Computed values

formula & symmetry & functional & result \\
\hline
tetragonal SrPtZn₂Si & I4mm & PET-OMAD-S (machine-learned potential) & volume of the conventional unit cell (Z = 2) 188.8 Å³ \\
hexagonal V₂FeBe₃ & P6₃/mmc & DFT (r2SCAN) & volume of the conventional unit cell 124.9 Å³; number of atoms in the cell 12 \\
cubic TaCu₃ & Fm-3m & PET-MAD-S 1.6 (machine-learned potential) & volume of the conventional unit cell 210.6 Å³; number of atoms in the cell 16 \\
rocksalt strontium monoxide & Fm-3m & PBE0 & volume of the conventional unit cell 136.8 Å³; number of atoms in the cell 8 \\
orthorhombic AlB₅As₆ & Amm2 & GFN1-xTB (tight binding) & volume of the conventional unit cell 419.0 Å³; number of formula units Z 2 \\
tetragonal CsCuCl₃ (caesium copper trichloride) & I4/mmm & r2SCAN+rVV10 & volume of the conventional unit cell 502.6 Å³; number of formula units Z 4 \\
monoclinic Ba₄ZnBi₅ & C2/m & DFT (PBEsol) & volume of the conventional unit cell 724.2 Å³; number of atoms in the cell 20; volume per atom 36.21 Å³ \\
cubic NiAg₇ & Fm-3m & PET-OMat-S (machine-learned potential) & volume of the conventional unit cell (Z = 4) 540.5 Å³ \\
monoclinic SiSn & Cm & PET-OMat-S (machine-learned potential) & volume of the conventional unit cell 330.4 Å³; number of formula units Z 6 \\
monoclinic NaAsS₂ & Cc & DFT (r2SCAN) & volume of the conventional unit cell 379.8 Å³; number of formula units Z 4 \\
Ta2VTiSi4 & Pmm2 & DFT (LDA) & volume of the conventional unit cell 115.0 Å³; number of atoms in the cell 8 \\
triclinic Rb₂KNp₂O₇ & P-1 & r2SCAN+U & volume of the conventional unit cell 420.0 Å³; number of formula units Z 2 \\